formula	space group	functional	reflectivity at 450 nm [%]	reflectivity at 550 nm [%]	reflectivity at 633 nm [%]	reflectivity at 650 nm [%]
Sc4PdAu3 intermetallic	Pmmm, #47	r2SCAN	25	32	53	56